compound; space group; functional; max. longitudinal piezo coefficient e [C m⁻²]; longitudinal piezoelectric d constant maximised over direction [pC/N]; max. shear d coefficient [pC/N]; absolute value of the hydrostatic piezoelectric modulus dh [pC/N]; highest longitudinal piezoelectric coefficient g [mV m/N]; max. thickness-mode k² [%]
tetragonal ordered Hg0.25Cd0.75Te; #115; r2SCAN+rVV10 and r2SCAN; 0.11; 2.8; 5.0; 0.0; 24.3; 0.1
orthorhombic Ba5Ru2O10 (barium ruthenium oxide); #20; r2SCAN and HSE06; 0.07; 1.0; 2.9; 0.0; 5.6; 0.0
tetragonal As2CaO8Zr; #119; r²SCAN; 0.42; 2.9; 6.6; 0.0; 27.8; 0.7
tetragonal Al3CuP2Se2; #115; r²SCAN; 0.03; 0.3; 0.8; 0.0; 3.3; 0.0
orthorhombic Y3InO6 (yttrium indium oxide); #36; r²SCAN; 1.01; 7.6; 12.1; 4.4; 51.3; 3.4
SrAlGeH; P3m1; r²SCAN; 0.60; 8.4; 7.9; 8.2; 52.8; 3.1
orthorhombic Sr2InGaO5 (strontium indium gallium oxide); #36; r²SCAN; 0.81; 7.8; 10.2; 3.8; 62.5; 3.8
monoclinic scandium metaphosphate (ScP3O9); #9; r²SCAN; 0.15; 2.1; 2.6; 2.8; 38.4; 0.6
orthorhombic ordered MgTe0.75S0.25; #25; r2SCAN+rVV10 and r2SCAN; 0.22; 5.1; 8.9; 0.1; 77.0; 1.0
monoclinic Se2Te; #5; r2SCAN+rVV10 and r2SCAN; 1.63; 100; 153; 27.9; 285; 36.1
rhombohedral Zn3GaAlSe6 (zinc gallium aluminum selenide); #146; r²SCAN; 0.11; 1.8; 3.1; 1.6; 22.3; 0.2
CuAu-I ordered In0.5Ga0.5As; -; r2SCAN+rVV10 and r2SCAN; 0.18; 1.9; 3.7; 0.0; 14.0; 0.2
HfP2S6; R3; r2SCAN+rVV10 and r2SCAN; 0.06; 1.5; 2.9; 0.0; 17.0; 0.1
rhombohedral CoAl2Cr3S8 (cobalt aluminum chromium sulfide); #160; r2SCAN and HSE06; 0.20; 2.9; 7.6; 1.3; 27.5; 0.2
rhombohedral silver chromium diselenide (AgCrSe2); #160; r2SCAN and PBEsol+U; 0.24; 2.8; 5.2; 0.6; 16.9; 0.3
chalcopyrite BeP2Si; -; r²SCAN; 0.19; 1.0; 1.9; 0.0; 12.0; 0.2
orthorhombic arsenic pentoxide; -; r²SCAN; 0.05; 0.3; 1.6; 0.0; 4.3; 0.0
orthorhombic BaN8Si6; #44; r²SCAN; 0.65; 1.9; 4.0; 2.1; 20.6; 1.1
Be2Si2As3P; C2; r²SCAN; 0.23; 1.4; 2.2; 0.3; 14.6; 0.3
tetragonal BaSrZnN2 (barium strontium zinc nitride); #107; r²SCAN; 0.40; 5.6; 12.0; 4.1; 33.4; 0.7
SbO(AsO4); P212121; r²SCAN; 0.06; 0.5; 1.8; 0.0; 7.4; 0.0
orthorhombic NaSi2O4(OH)·H2O; #43; r²SCAN; 0.23; 2.9; 2.9; 3.3; 68.1; 1.5
tetragonal Zn5In2S8 (zinc indium sulfide); #119; r²SCAN; 0.15; 1.9; 3.4; 0.0; 23.1; 0.3
orthorhombic BaSrMgAs2 (barium strontium magnesium arsenide); #36; r2SCAN+rVV10 and r2SCAN; 0.39; 10.5; 21.3; 1.9; 75.5; 1.9
tetragonal BiOSbSr4; #107; r2SCAN+rVV10 and r2SCAN; 1.18; 24.1; 22.7; 12.9; 129; 12.8
gamma-tellurium dioxide; #19; r²SCAN; 0.15; 1.9; 12.6; 0.0; 14.6; 0.3
tetragonal Cu4TiTe4 (copper titanium telluride); #121; r²SCAN; 0.11; 1.6; 3.6; 0.0; 14.4; 0.1
tetragonal ZnInAlS4 (zinc indium aluminum sulfide); #82; r²SCAN; 0.28; 4.1; 8.6; 0.0; 53.9; 1.1
monoclinic AgSSeY; #4; r²SCAN; 0.20; 2.3; 8.8; 0.5; 14.6; 0.2
cubic Cs3F3H12N4; #220; r²SCAN; 0.06; 3.1; 5.3; 0.0; 51.5; 0.1
monoclinic Cu2HgS3SeSi; #8; r²SCAN; 0.47; 6.2; 16.4; 1.3; 47.3; 1.4
chalcopyrite CuAlSe2; I-42d; r²SCAN; 0.05; 0.6; 1.3; 0.0; 7.9; 0.0